First-principles data

Formula	Case	Theory	Remark	Vertical level position in the gap measured from EV, charge change -1 to 0 [eV]	Vertical charge transition level below the CBM, charge -1 to 0 [eV]
LaAlO3 glass	Pb_Al, mean over sites	hybrid DFT (HSE06)	this method missed its lab check; a learned potential made the glass	0.58	4.69